Computed values

We ran r2SCAN+U on NiAlTaO6 (space group #102) and found that its unit cell volume is 175.7 Å³, its number of atoms in the cell is 18 and its volume per atom is 9.760 Å³.